[r2SCAN+rVV10] film of NiSi(011) on Nb3B4(001): work of separation = 4.40 J/m², shortest distance across = 2.19 Å, contact potential = 0.810 eV
[r2SCAN shifted to the HSE06 gap] Pb2SiO4 [P-1]: onset of direct absorption at 1 per μm = 4.12 eV, calculated onset above band gap = 0.49 eV, onset of direct absorption at 10 per μm = 4.35 eV, direct absorption at 589 nm = 0.00 per μm, efficiency of an ideal solar cell 0.5 μm thick by direct absorption = 0.1 %
[HSE06] VWO4 [P21/m, monoclinic], 4:4 superlattice: calculated band gap = 0.0 eV
[G0W0 with the Bethe-Salpeter equation (from r2SCAN)] actinium(III) oxide [P-3m1, trigonal]: energy of the lowest direct exciton by G0W0 and the Bethe-Salpeter equation = 5.04 eV, calculated binding energy of the exciton that the optical gap counts = 0.46 eV
[r2SCAN] La4MgAgZn2 [R-3m, rhombohedral]: reflectance (450 nm) = 58 %, reflectance (550 nm) = 59 %, reflectance (633 nm) = 59 %, reflectance (650 nm) = 59 %
[r2SCAN shifted to the HSE06 gap] LiErW2O8 [P2/c, monoclinic] (remark: 4f levels left out): onset of direct absorption at 1 per μm = 5.28 eV, calculated onset above band gap = 0.18 eV, onset of direct absorption at 10 per μm = 5.34 eV, direct absorption at 589 nm = 0.00 per μm, efficiency of an ideal solar cell 0.5 μm thick by direct absorption = 0.0 %
[HSE06] NaCaNpBr6 [P-31c, trigonal]: calculated least direct gap = 3.76 eV
[r2SCAN+rVV10] Pr2GeI2 [P-3m1, trigonal] (remark: 4f levels left out): energy above hull = 0.0 meV/atom, density = 5.59 g/cm³, formation energy with spin-orbit coupling = -1.424 eV/atom
[r2SCAN with HSE06 band edges] Bi3In5S12 [C2/m], interstitial In (remark: further charges may be stable): emission width at 300 K (hole capture at charge +1) = 0.37 eV
[HSE06] barium tellurate [P21/c, monoclinic]: calculated band gap = 4.2 eV
[r2SCAN] Cs2SrPuO6 [Fm-3m, cubic]: elastic constant (C11) = 120 GPa, elastic constant (C12) = 40.0 GPa, elastic constant (C44) = 30.8 GPa
[r2SCAN] La2Ni2Zn [Cmmm, orthorhombic]: resistivity times mean free path along worst axis = 20.1 ×10⁻¹⁶ Ω m²